First-principles data

BN: monolayer hexagonal BN with 3 C added and 2 N removed, structure 7f20fc / PBEsol / energy change from the start -3.92 eV
FeSb2O6 (Immm) / r2SCAN+U / mass per unit volume 6.07 g/cm^3 / formation energy with respect to competing phases 122 meV atom⁻¹